Crystal; Space group; Theory; Result
FeCoB; Ima2; MACE-MPA-0 (machine-learned potential); "conventional cell volume 105.5 Å³; number of formula units Z 4"
SrAg2Sn2; I4/mmm, #139; PET-OMAD-S (machine-learned potential); conventional cell volume (10 atoms) 248.0 Å³
InTiAl2Sb4; I-4; PET-OMat-S (machine-learned potential); conventional cell volume (16 atoms) 515.6 Å³
Cd2ZnO3; Cmc2_1, #36; r²SCAN; "conventional cell volume 349.7 Å³; number of formula units Z 4"